Simulation summary

Calculations on Al–La–B–Si–O–N glass (20.4 at.% Al, 9.8 at.% La, 6.8 at.% B, 5.5 at.% Si, 39.7 at.% O and 17.8 at.% N) with r2SCAN+rVV10 (remark: a learned potential made the glass) yield a high-frequency relative permittivity (ε∞) of 3.56 and an εs of 12.3.

Calculations on Rb2BaPa2S7 (I4/mmm) with r2SCAN+rVV10 yield an electric field gradient Vzz at Rb of -0.81 ×10²¹ V/m², a ηQ(Rb) of 0.00, a magnitude of CQ(Rb) of 2.61 MHz, a highest Rb NQR frequency of 1.31 MHz, an electric field gradient Vzz at Ba of -0.23 ×10²¹ V/m² and a ηQ(Ba) of 0.00.

With PBEsol+DMFT, we obtain for BeMn3Te4 (P3m1) (remark: not the ground state) a largest screened d-shell local moment in the paramagnetic phase of 4.803 μ_B and a maximum equal-time d-shell moment of 4.823 μ_B.

With r2SCAN, we obtain for Ag3GeSe2S2 (C2) (temperature: 300 K) (remark: metallic, and in good metals electrons carry most of the heat; the lattice part leaves out scattering by electrons, so may be too high) a grain-interior phonon thermal conductivity parallel to a at 100 nm grain size of 0.59 W/(m K), a lattice thermal conductivity κL of an individual 100 nm crystallite along the b axis of 0.51 W/(m K) and a lattice contribution to the thermal conductivity along c within one grain of size 100 nm of 0.53 W/(m K).

Calculations on VIr2Zn (P4/mmm) with r2SCAN yield a bulk modulus B of 247 GPa.

With r2SCAN with HSE06 band edges, we obtain for the Sn_{In} defect in ZnInGaO4 (R3m) (Δμ at the growth limit of lowest defect ΔHf) (remark: further charges may be stable) a formation energy ΔEf with the Fermi level at the center of the bandgap of -1.30 eV.

Calculations on Ti3VGa2 (Cmmm) with r2SCAN yield an unscreened intraband plasma energy of 2.72 eV, a minimum principal-axis bare plasma energy ħω_p,min of 2.62 eV, a lowest plasmon energy of 17.17 eV, a solar-weighted absorptance of an optically thick sample of 45 %, a luminous transmittance T_lum for a 10 nm thin film of 22 % and a spectral width of the hyperbolic regime of 0.00 eV.

Calculations on Na2BaSnO4 (I-42m) with r2SCAN + SOC yield a spin splitting of the valence band of 16 meV, a valence-band linear Rashba/Dresselhaus spin-splitting coefficient of 0.10 eV Å and a SOC-induced conduction-band spin splitting of 0.00 meV.